We ran DFT-r2SCAN on orthorhombic intermetallic Sc$_{5}$ZrZn$_{6}$ [Cmmm, #65] and found that its Curie Weiss temperature is 89 K.